HSE06 predicts that the (010) surface of WPt3Ni (C2/c) (13.7 Å film) has a calculated E_g of 0.0 eV.